Calculated properties

ScPt3Al2 (P63/mmc, no. 194) by DFT-r2SCAN -> NN Pt–Al separation 2.54 Å, NN Sc–Pt separation 2.85 Å
Cu2ScSb2O4Se2 (I4/mmm, no. 139) by r²SCAN+rVV10 -> NN Sb–O separation 2.14 Å, NN Sc–O separation 2.25 Å, NN Cu–Se separation 2.43 Å
LaCe3Ac4N8 (R-3m, no. 166) by DFT-r2SCAN -> NN Ce–N separation 2.56 Å, NN La–N separation 2.63 Å, NN Ac–N separation 2.70 Å
Ti3PdO (I4/mcm, no. 140) by DFT-r2SCAN -> NN Ti–O separation 2.04 Å, NN Ti–Pd separation 2.68 Å
Cs2Sn3Cl8 (C2/m) by r²SCAN+rVV10 -> NN Sn–Cl separation 2.65 Å, NN Cs–Cl separation 3.38 Å
Na3AmBi2 (P-3m1, no. 164) by r²SCAN+rVV10 -> NN Na–Bi separation 3.08 Å, shortest Na–Na distance 3.25 Å, NN Am–Bi separation 3.40 Å
Mg3Au2Zn2P4 (P-3m1, no. 164) by DFT-r2SCAN -> NN Au–P separation 2.37 Å, NN Zn–P separation 2.47 Å, NN Mg–P separation 2.83 Å, NN Mg–Au separation 2.94 Å
CaNiGe (C2/m, no. 12) by DFT-r2SCAN -> NN Ni–Ge separation 2.27 Å, NN Ca–Ni separation 2.78 Å
TaNiRu (Cm, no. 8) by DFT-r2SCAN -> shortest Ni–Ni distance 2.52 Å, NN Ta–Ni separation 2.54 Å, NN Ni–Ru separation 2.57 Å
SrMgUO5 (C2/c) by DFT-r2SCAN -> NN Mg–O separation 1.96 Å, NN U–O separation 2.02 Å, NN Sr–O separation 2.46 Å
CrAu7 (Fm-3m, no. 225) by DFT-r2SCAN -> shortest Au–Au distance 2.90 Å, NN Cr–Au separation 2.90 Å
Hf3Co2Au3 (P-62m) by DFT-r2SCAN -> NN Hf–Co separation 2.63 Å, NN Co–Au separation 2.75 Å